First-principles data

[DFT-r2SCAN] RhSi2P2 (space group P21/c): total magnetic moment = 0.00 μB per formula unit
[DFT-r2SCAN] BaLaO9RbTi3 (space group Pmn21, #31): total magnetic moment = 0.00 μB per formula unit
[r2SCAN+U] Fr3WF8 (space group I-42m): total magnetic moment = 1.00 μB per formula unit
[r2SCAN+U] RhVO4 (space group Cmm2): total magnetic moment = 0.00 μB per formula unit
[DFT (LDA)] Co2Cu3Ni3 (space group Pm, #6) (remark: another spin order may be lower): total magnetic moment = 4.48 μB per formula unit
[DFT-r2SCAN] SrLaRu4As4 (space group Cmmm): total magnetic moment = 0.00 μB per formula unit
[DFT-r2SCAN] La2N6NpPu (space group P21/c, #14): total magnetic moment = 0.00 μB per formula unit
[r2SCAN+U] CrGaMgO4 (space group P4122, #91): total magnetic moment = 0.00 μB per formula unit
[r2SCAN+rVV10] Rb3ScU2Se6 (space group C2/m): total magnetic moment = 6.0 μB per formula unit
[r2SCAN+rVV10] PdSnI6 (space group R3): total magnetic moment = 0.00 μB per formula unit
[DFT-r2SCAN] Ce3Ga (space group Pm-3m, #221): total magnetic moment = 3.28 μB per formula unit
[DFT-r2SCAN] GeNbRh (space group Pnma, #62): total magnetic moment = 0.00 μB per formula unit